First-principles data

* Hf4In2CP in P-3m1: r2SCAN conventional cell volume 152.2 Å³, number of formula units Z 1, volume per atom 19.02 Å³